DFT results

According to DFT (r2SCAN), the (10-11) surface of Ba3CaIr2O9 (P-3m1) has a specific surface energy of 1.2 J/m². According to DFT (r2SCAN), Cd2(AsO4)F (C2/c) has a mean net atomic charge of Cd from Bader analysis of 1.44 e, a mean net atomic charge of As from Bader analysis of 2.84 e, a mean net atomic charge of O from Bader analysis of -1.24 e and a mean net atomic charge of F from Bader analysis of -0.78 e. According to r2SCAN+U, a (010)-oriented surface of Sr2Mn(PO4)(P2O7) (P2_1/c) (terminated by Sr (out of SrMnPO3) over O, O (out of PO3), O, PO2 (out of PO3), MnPO (out of SrMnPO) and 2 O) has a local moment on the manganese atoms nearest the surface of 3.33 μB. At the DFT (r2SCAN) level, Y5Al (P4/mmm) shows a formation enthalpy of -0.1 eV atom⁻¹.